Simulation summary

When Mg2Ag2Au5 (P-1) is calculated with r2SCAN meta-GGA, the unscreened plasma energy of free electrons is 6.98 eV, the least unscreened plasma energy over polarisations is 6.29 eV, the plasmonic quality −ε1/ε2 at 633 nm is 2.3, the sunlight absorbed by an opaque piece is 20 %, the daylight through a 10 nm film is 42 % and the width of hyperbolic range is 0.00 eV. We ran TPSS on neutral Ta on the Al site (Ta(Al)) (site 2 of 2) in Al₂TaNbO₈ (C2, No. 5) (24-atom host supercell) and found that its net spin moment of the cell is 1.994 μB and its largest spin moment on one atom is 0.599 μB. We ran r2SCAN+rVV10 on Ba₇AgGa₅Se₁₅ (P31c, No. 159) and found that its hole mass (in the ab plane) is 2.1 m_e and its hole mass (along c) is 4.0 m_e. We ran MACE-MPA-0 (machine-learned potential) on Fe2PtCo3Ir2 (Pmmm) and found that its shear modulus (Hill average) is 106.5 GPa, its Young's modulus (Hill average) is 273.3 GPa, its Poisson's ratio (Hill average) is 0.283, its longitudinal speed of sound in a polycrystal is 5.026 km/s, its transverse speed of sound in a polycrystal is 2.763 km/s and its elastic Debye temperature is 390.8 K. We ran r2SCAN+rVV10 on C₁₈H₁₀Cl₂N₂O (P1̄, No. 2) and found that its energy above hull is 393 meV/atom, its cohesive energy is 5.33 eV/atom and its density is 1.52 g/cm³. We ran r2SCAN+U on Mg30MnFeO32 (Pmmm) (at 300 K) and found that its frequency below which heat is carried (50%) is 75 cm-1 and its frequency below which heat is carried (90%) is 309 cm-1. We ran r2SCAN+U and HSE06 on CaLaCrMoO6 (Pc) (remark: signs depend on the cell's orientation) and found that its piezoelectric strain coefficient (d11) is 1.7 pC/N, its piezoelectric strain coefficient (d12) is -1.4 pC/N, its piezoelectric strain coefficient (d13) is -0.7 pC/N, its piezoelectric strain coefficient (d15) is 0.3 pC/N, its piezoelectric strain coefficient (d24) is -0.4 pC/N and its piezoelectric strain coefficient (d26) is -0.9 pC/N. When MgZrPtGa (F-43m) is calculated with r2SCAN meta-GGA, the plasma frequency is 5.13 eV, the rms Fermi velocity is 7.17 ×10⁵ m/s and the resistivity times mean free path is 13.6 ×10⁻¹⁶ Ω m². We ran r2SCAN + spin-orbit coupling on alpha-silver metavanadate (C2/c, No. 15) and found that its valence spin splitting is 0.00 meV, its valence spin splitting coefficient α is 0.00 eV Å, its conduction spin splitting is 0.00 meV and its conduction spin splitting coefficient α is 0.00 eV Å. We ran r2SCAN+rVV10 with HSE06 band edges on N on S's site in GaS (P-6m2) (site 2i at 2/3 1/3 0.15) and found that its unpaired electrons (charge 0) is 1 and its unpaired electrons (charge -1) is 0.00. When H hopping between interstitial positions in boron nitride (hexagonal, charge state -1) is calculated with r2SCAN meta-GGA (remark: this method missed its lab check), the migration barrier (within the (0 0 1) plane) is 0.35 eV. When the TaSe₃ homobilayer is calculated with r2SCAN+rVV10, the normal stiffness is 64.2 GPa/nm, the shear stiffness is 16.3 GPa/nm and the gap between the layers' outermost nuclei is 1.272 Å. We ran r2SCAN+rVV10 on C11H9ClN4O4 (P-1) and found that its electron density of states mass is 11 m_e, its effective density of conduction states at 300 K is 8.9e+20 per cm³, its distance to the next conduction band is 0.01 eV, its hole mass is 13 m_e, its hole density of states mass is 11 m_e and its effective density of valence states at 300 K is 9.5e+20 per cm³. We ran r2SCAN meta-GGA on Sc₅Ge₃ (P6₃/mcm, No. 193) (at a temperature of 600 K) (remark: metallic, and in good metals electrons carry most of the heat; by r2SCAN, their part is 8.5 W/(m K) at 300 K; the lattice part leaves out scattering by electrons, so may be too high) and found that its lattice thermal conductivity (a) is 3.5 W/(m K), its lattice thermal conductivity (b) is 3.5 W/(m K) and its lattice thermal conductivity (c) is 3.3 W/(m K). When CsPu2Cl7 (Cmmm) is calculated with r2SCAN+U, the field gradient Vzz (Cs) is -3.88 ×10²¹ V/m², the field gradient's asymmetry (Cs) is 0.67, the quadrupole coupling size (Cs) is 0.322 MHz and the highest NQR line (Cs) is 0.066 MHz. We ran r2SCAN meta-GGA on BaMnAsF (P4/nmm, No. 129) (at a temperature of 300 K) and found that its frequency below which heat is carried (50%) is 54 cm-1 and its frequency below which heat is carried (90%) is 122 cm-1.